DFT results

Formula & Space group & Functional & Result \\
\hline
BaMg$_{2}$Zn$_{2}$ & I4/mmm, no. 139 & r2SCAN meta-GGA & cell volume 260.6 Å³; number of formula units Z 2 \\
Pd6InSn7 & Cm & GGA-PBEsol & cell volume 579.2 Å³; number of formula units Z 2 \\
CuLa$_{2}$O$_{12}$Se$_{4}$ & P2$_{1}$/c, no. 14 & r2SCAN+U & cell volume 600.0 Å³; number of formula units Z 2; volume per atom 15.79 Å³ \\
Ge$_{4}$Hf$_{2}$Ti$_{3}$ & P2$_{1}$/c, no. 14 & GGA-PBEsol & cell volume 295.6 Å³; number of atoms in the cell 18 \\
Cs$_{2}$HgTe & Fm$\bar{3}$m, no. 225 & r2SCAN meta-GGA & cell volume (16 atoms) 730.2 Å³; volume per atom 45.64 Å³ \\
AcPdSb & F$\bar{4}$3m, no. 216 & r2SCAN+rVV10 & cell volume (Z = 4) 341.3 Å³ \\
CdPbSeTe & Pmm2, no. 25 & PW91 & cell volume 152.1 Å³; number of formula units Z 1 \\
CHfTi$_{2}$ & P6$_{3}$/mmc, no. 194 & optB86b-vdW & cell volume 120.8 Å³; number of formula units Z 2 \\